DFT results

Formula	Symmetry	Case	Functional	Remark	Result
LuMoO4Cl	P-1	under biaxial strain of +1% in the (001) plane	r²SCAN	without LO-TO splitting	maximum zone-center phonon frequency (no LO-TO splitting) 961 1/cm
β-Mn-type Mo3Al2C	-	under uniaxial strain of +0.8% in the [111] direction	PBEsol	-	volume per atom 13.3 Å3/atom
Li5NiSi2O8	C2	-	r²SCAN+U	-	electron effective mass m_e* at 5° from a 10 mₑ; electron effective mass along b 10 mₑ; electron mass 5° off the ab-plane normal 29 mₑ
Rb6NbI12	R-3	-	r²SCAN+rVV10	-	Nb 4d partial density of states at the Fermi level per eV per Nb atom 0.12; I 5p partial density of states at the Fermi level per eV per I atom 1.17